At the VASP (PBEsol with hybrid band edges) level, MoTe2 doped to 10^16.6 cm⁻³ with titanium, grown at 720 °C in 10^−4 bar of hydrogen with the anion chemical potential a fraction 1 of the way from the anion-poor to the anion-rich limit, and subsequently annealed at 600 °C shows a log10 of the solid solubility limit in atoms/cm³ of 19.20 and a μ − μ_sat of -0.655 eV.
According to r²SCAN+rVV10, Ti3BeN4 (space group #160) has an energy width ΔE of the transparent range above the lowest plasmon resonance of 0.00 eV, a width of the spectral range with hyperbolic behavior of 0.78 eV, a C* of 12, a lightness index L* of 57, an a* of 12 and a b* of 2.